SrZnPtO₄ in P2/m was studied in MACE-MPA-0 (machine-learned potential), where its volume of the unit cell equals 99.07 Å³ and its number of formula units Z equals 1.